Calculated properties

- cubic Mo3Mn in Pm-3n, cubic: r2SCAN bare Drude plasma energy 2.47 eV, lowest plasmon excitation energy 11.07 eV, plasmonic FOM (−Re ε/Im ε) at 633 nm 0.23, solar absorptivity of the opaque material 32 %, visible light transmittance of a 10 nm film 12 %, average imaginary part of the interband relative permittivity (800–2500 nm) 80
- tetragonal Ba3AlO5 in I4/mcm, tetragonal, (0 0 1) surface plane, terminated by a half layer of Ba2O over 2 O: r2SCAN surface energy σ 1.09 J/m2
- sursassite Mn2Al3Si3O11(OH)3: PBE+D3 (remark: D3 may have made this false) bulk modulus B 137 GPa
- orthorhombic BaLa3Ru in Pmmm, orthorhombic: r2SCAN (ρλ)_max (worst transport axis) 30.3 ×10⁻¹⁶ Ω m²
- tetragonal Y2TiPt3Si4 in P-4m2, tetragonal: r2SCAN Re εr at 633 nm wavelength -0.52, ε2 at 633 nm 19
- B20 PtAl in P2_13, cubic, +1.5% shear strain between [110] and [001]: r2SCAN+SOC density of states within about 0.2 eV of the Fermi energy 0.190 states/eV per atom, total energy per atom referenced to zero strain 0.827 meV/atom, σ_shear 1.214 GPa
- Bi5S7 in C2/m: r2SCAN+rVV10 (ρλ)_max (worst transport axis) 111 ×10⁻¹⁶ Ω m²
- triclinic MgCo5(P2O7)4 in P-1, triclinic: HSE06 highest Co on-site moment magnitude within atom-centered spheres 3.08 μ_B, highest O on-site moment magnitude within atom-centered spheres 0.17 μ_B
- monoclinic La8IrAg2 in C2/m, monoclinic: r2SCAN interband imaginary permittivity ε″ at 3 eV 9.2, interband imaginary permittivity ε″ at 5 eV 5.0
- Cu2MoS4 in P-42m, P on S's site, in the growth that favours it most: r2SCAN+rVV10 with HSE06 band edges E_form at the VBM (q = +1) 1.90 eV, E_form at the VBM (q = 0) 2.13 eV, E_form at the VBM (q = -1) 3.32 eV
- 3R-CuCrO2(1-102)/trigonal BaSb2O6(11-20) heterointerface: r2SCAN+rVV10 with HSE06 band edges VBM of CuCrO2 relative to BaSb2O6 2.61 eV, CBM of CuCrO2 relative to BaSb2O6 1.00 eV
- AgCr2Se4 in Fd-3m: r2SCAN dω_max/dP 6.8 cm-1/GPa, Grüneisen parameter of the highest-frequency mode 1.85, minimum Grüneisen coefficient of vibrational modes with wavenumbers of at least 50 cm-1 -0.2, bulk modulus 72 GPa